Simulation summary

triclinic Y$_{2}$Cu$_{2}$SeS$_{3}$ (P$\bar{1}$, No. 2) (gap: HSE06, wavelength: 589, thickness: 500) was studied in r2SCAN+D4 with independent particles and HSE06's gap, at long wavelengths, where its static refractive index in the independent-particle approximation equals 2.85 and its static birefringence Δn (IPA) equals 0.092. Within r2SCAN+rVV10 with independent particles and HSE06's gap, at long wavelengths, tetragonal SrAg$_{2}$SiS$_{4}$ (I$\bar{4}$2m, No. 121) (gap: HSE06, wavelength: 589, thickness: 500) is found to have a static refractive index in the independent-particle approximation of 2.39 and a static birefringence Δn (IPA) of 0.179.